First-principles data

AlWO4 [C2/m] by GGA-PBE → total magnetic moment per formula unit 0.00 μB
Cu5Si3 [C2/m] by r²SCAN → total magnetic moment per formula unit 0.00 μB
Zr2Mn3Fe [C2] by r²SCAN → total magnetic moment per formula unit 0.00 μB
ErCu4Zn [F-43m] by OFR2 (remark: another spin order may be lower) → total magnetic moment per formula unit 2.72 μB
Cr2VO8 [C2/m] by r2SCAN+rVV10 (remark: the magnetic order is undecided) → total magnetic moment per formula unit 1.00 μB
MnAlB [C2/m] by r²SCAN → total magnetic moment per formula unit 0.00 μB
VNbO4 [I-4m2] by PBE+U (remark: another spin order may be lower) → total magnetic moment per formula unit 2.00 μB
K2MnBr2F4 [C2/m] by r2SCAN+U → total magnetic moment per formula unit 0.00 μB
Nb2AsTe2 [P-3m1] by r2SCAN+D4 → total magnetic moment per formula unit 0.36 μB
cobalt orthosilicate (Co2SiO4) [Fd-3m] by DFT-LDA → total magnetic moment per formula unit 6.00 μB
CeLu2In3 [P4/mmm] by DFT-LDA (remark: another spin order may be lower) → total magnetic moment per formula unit 0.58 μB
TiF3 [Pm-3m] by r²SCAN → total magnetic moment per formula unit 1.0 μB